{"formula": "Hf2ZrSiO8", "sg": "Cm", "xc": "DFT (PBE)", "unit cell volume [Å³]": 312.7, "number of atoms in the cell": 24, "volume per atom [Å³]": 13.03}
{"formula": "SnSi9", "sg": "Cm", "xc": "DFT (PBEsol)", "unit cell volume [Å³]": 425.5, "number of atoms in the cell": 20}
{"formula": "monoclinic Sn4SiGe3", "sg": "#6", "xc": "MACE-MPA-0 (machine-learned potential)", "unit cell volume [Å³]": 228.0, "number of formula units Z": 1}
{"formula": "3C-SiC", "xc": "DFT (PBE)", "unit cell volume [Å³]": 84.04, "number of atoms in the cell": 8, "volume per atom [Å³]": 10.51}
{"formula": "rhombohedral Nb4AgLi3O12", "sg": "#146", "xc": "r2SCAN+rVV10", "unit cell volume (hexagonal axes) [Å³]": 650.4, "number of formula units Z": 3}
{"formula": "tetragonal GaBAs2", "sg": "#115", "xc": "DFT-LDA", "unit cell volume (4 atoms) [Å³]": 70.05}
{"formula": "cubic ZnFeRuTa", "sg": "#216", "xc": "SevenNet-l3i5 (machine-learned potential)", "unit cell volume (16 atoms) [Å³]": 224.9, "volume per atom [Å³]": 14.05}
{"formula": "cubic HfCu3LiS4", "sg": "#215", "xc": "HSE06 hybrid DFT", "unit cell volume (9 atoms) [Å³]": 178.6}